{"compound": "barium tetragermanate-type BaSi4O9", "space_group": "P321", "method": "DFT-HSE06", "theoretical smallest valence-to-conduction band separation at the same k-point [eV]": 6.45, "theoretical band gap in the presence of spin-orbit coupling [eV]": 6.45}
{"compound": "Mg2Zr2Cd", "space_group": "I4/mmm", "method": "rMS-RPBEl", "enthalpy of formation [eV atom⁻¹]": -0.04}
{"compound": "Sc2ZrAg", "space_group": "Imm2", "method": "DFT-r2SCAN", "nearest-neighbour bond length d(Sc–Ag) [Å]": 2.86, "nearest-neighbour bond length d(Zr–Ag) [Å]": 2.96}
{"compound": "Cs2CeCl6 (01-11) surface", "space_group": "P-3m1", "system": "top layer 2 Cl, then Cl, from the bulk band edges", "method": "DFT-HSE06", "valence band maximum below the vacuum level [eV]": 8.38}